First-principles data

With r2SCAN+U, we obtain for Dy2Co(SO4)2(TeO3)2 (P-1) an E_f of -2.2 eV atom⁻¹.
With r2SCAN + spin-orbit coupling, we obtain for diarsenic triselenide (#12) (remark: The undoped crystal's own electrons and holes change the coefficient by 10 μV/K or more up to 10¹⁸ per cm³ at 600 K and up to 10¹⁹ at 900 K, and the second set's often at heavier doping and lower temperature too. Those values, of which some even have their sign reversed, hang on the gap, and on giving electrons and holes the same relaxation time. r2SCAN usually makes a gap too narrow. HSE06 gives these bands a gap of 1.03 eV) an undoped Seebeck coefficient at 600 K in the density-of-states scattering model of -610 μV/K and an undoped Seebeck coefficient at 900 K in the density-of-states scattering model of -408 μV/K.